Compound & Space group & Functional & Result \\
\hline
Gd3Si6N11 & No. 100 & r²SCAN & avg. Bader charge (Gd) 2.03 e; avg. Bader charge (Si) 3.19 e; avg. Bader charge (N) -2.29 e \\
SnRuLa3 & No. 221 & SCAN & D(E) averaged from about 0.2 eV below to about 0.2 eV above E_F 0.516 states/eV per atom \\